amorphous 74ZnO–26GeO2 (mol%) by r²SCAN+rVV10 (remark: a learned potential made the glass) -> dens. 5.169 g/cc, E 84.890 GPa, mean cationic coordination number ⟨CN⟩ 4.232, mean nearest-neighbour bond distance 1.932 angstrom, formation energy -1.634 eV atom⁻¹